Computed values

Ti₃Zn₂In (space group P4/mmm)
functional: r2SCAN
L*: 77
redness (a*): 1
CIE b*: 1
chroma (C*_ab): 2

Li₆CoOF₆ (space group C2/m)
functional: r²SCAN+U
energy separation to the next valence band of the same spin: 0.59 eV

ZrTe₂S (space group P2₁/m)
functional: HSE06+D3(BJ)
atomic volume: 23.8 Å³/atom

CaNiAs₂ (space group I4/mmm)
functional: r2SCAN
interband contribution to ε_2 at 0.5 eV: 133
interband contribution to ε_2 at 0.75 eV: 40
interband contribution to ε_2 at 1 eV: 18
interband contribution to ε_2 at 1.25 eV: 15
interband contribution to ε_2 at 1.5 eV: 11
interband contribution to ε_2 at 2 eV: 8.8

Zn₂Sn₂As₃P (space group C2), antimony dopant on a tin site
functional: r²SCAN+rVV10 with HSE06 band edges
(1+/0) level relative to the valence band maximum: 0.93 eV
(1+/0) level's depth below the conduction band minimum: 0.04 eV

KBa3BiO6 (space group R-3c)
functional: HSE06
calculated energy band gap: 3.27 eV

MoNF₃ (space group P1̄)
functional: r²SCAN+rVV10
convex hull distance ΔE_hull: 84 meV/atom
E_coh: 4.71 eV per atom
crystallographic density D_x: 3.76 g/cm3

NaDyIn₂Cl₆ (space group R3)
functional: r²SCAN+rVV10 shifted to the HSE06 gap
n(E ⊥ c) at 589 nm: 1.97
refractive index at 589 nm for light polarized along c: 1.96